Within HSE06 with spin–orbit coupling, conduction electrons in rhombohedral AuCsF6 (R-3) (remark: The electrons are so heavy that they may hop rather than move in bands, which the calculation assumes) is found to have a Seebeck coefficient S at T = 600 K and doping concentration 1e+18 cm⁻³ of -847 μV K⁻¹, a Seebeck coefficient S at T = 600 K and doping concentration 1e+19 cm⁻³ of -649 μV K⁻¹, a Seebeck coefficient S at T = 600 K and doping concentration 1e+20 cm⁻³ of -450 μV K⁻¹ and a Seebeck coefficient S at T = 600 K and doping concentration 1e+21 cm⁻³ of -250 μV K⁻¹.
orthorhombic EuI2 (Pnma) was studied in r2SCAN+rVV10 and PBEsol+U, where its vibrational frequency with the highest IR intensity equals 96 1/cm, its integrated IR intensity (strongest peak) equals 55.5 km/mol, its total integrated IR intensity equals 181 km/mol and its max. polar LO freq. equals 128 1/cm.
Within r2SCAN, LaPt2Au4 (I4/mmm) is found to have a La-5d N(EF) per eV per La atom of 0.69, a La-4f N(EF) per eV per La atom of 0.076, a Pt-5d N(EF) per eV per Pt atom of 0.33 and an Au-5d N(EF) per eV per Au atom of 0.080.
Ca2Ir4InGe3 (P-4m2) (-2.4% uniaxial strain along [001]) was studied in PBEsol, where its density of states within about 0.2 eV of the Fermi energy equals 0.439 states/eV per atom, its ΔE vs. the undeformed cell equals 2.978 meV per atom and its uniaxial stress σ (positive in tension) equals -2.432 GPa.
monoclinic Pu2CeK3Se6 (C2/m) was studied in r2SCAN+rVV10, where its me*[010] equals 10 mₑ and its effective mass mn* for electrons 2° away from the a axis equals 14 mₑ.
Within r2SCAN, orthorhombic In3Sr4Si (Pmm2) (remark: metallic, and in good metals electrons carry most of the heat) is found to have a Pugh's ratio B/G of 1.52, a P-wave velocity VP of 3.74 km/s, a S-wave velocity VS of 2.21 km/s, an average elastic wave velocity vm of 2.45 km/s, a Debye temp. of 225 K and a minimum lattice thermal conductivity κ_min of 0.43 W m⁻¹ K⁻¹.
trigonal KRbSeO3 (P-3m1) was studied in r2SCAN, where its mean Bader atomic volume of rubidium equals 26.6 Å^3, its mean Bader atomic volume of potassium equals 19.1 Å^3, its mean Bader atomic volume of selenium equals 19.4 Å^3 and its mean Bader atomic volume of oxygen equals 17.9 Å^3.
cubic SnSr3OS4 (I-43m) was studied in r2SCAN, where its density equals 3.84 g/cc, its energy relative to competing phases equals 56 meV per atom and its cohesive energy equals 4.58 eV/atom.
orthorhombic AuCuLa3 (Cmcm) was studied in r2SCAN, where its La-5d N(EF) per eV per La atom equals 0.99, its La-4f N(EF) per eV per La atom equals 0.11, its Cu-3d N(EF) per eV per Cu atom equals 0.10 and its Au-5d N(EF) per eV per Au atom equals 0.10.
Within r2SCAN+U+rVV10, monoclinic MnAgTlBr5 (C2/c) is found to have a size of the spin moment per silver atom with spin-orbit interaction included of 0.16 μ_B, a size of the spin moment per manganese atom with spin-orbit interaction included of 4.31 μ_B and a net spin magnetisation including spin-orbit coupling of 4.02 μB per formula unit.
KIrS2 (P-3m1) was studied in MACE-MPA-0+D3(BJ) (machine-learned potential), where its elastic tensor component C44 equals 28.53 GPa, its Poisson's ratio (Hill) equals 0.268, its aggregate compressional wave velocity VP equals 4.484 km/s, its speed of sound (shear waves, polycrystal) equals 2.526 km/s and its Debye characteristic temperature from elastic data equals 307.5 K.
VFeIrAl (F-43m) was studied in r2SCAN, where its V-3d N(EF) per eV per V atom equals 0.61, its Fe-3d N(EF) per eV per Fe atom equals 0.46, its Ir-5d N(EF) per eV per Ir atom equals 0.25 and its Al-3p N(EF) per eV per Al atom equals 0.13.
tetragonal Ni2WTi3 (P4/mmm) (in the Ti3WIr2 lattice) was studied in vdW-DF-cx, where its density of states within about 0.2 eV of the Fermi energy equals 1.201 states/eV per atom.
Within r2SCAN, the neutral V_Fe defect in tetragonal IrFe7 (P4/mmm) (Wyck. 1b, frac. coords. 0 0 0.5, Fe-rich environment) is found to have a ΔEf without atomic relaxation of 2.16 eV and a change in net magnetic moment of -1.7 μ_B.
tetragonal InZn4Au3Ba2 (P-4m2) was studied in r2SCAN, where its mean Bader atomic volume of barium equals 26.3 Å^3, its mean Bader atomic volume of gold equals 28.5 Å^3, its mean Bader atomic volume of zinc equals 17.3 Å^3 and its mean Bader atomic volume of indium equals 24.7 Å^3.
ZrCuSiAs-type LaZnAsO (P4/nmm) was studied in PBEsol (remark: without LO-TO splitting), where its ω_max(Γ) equals 426 1/cm.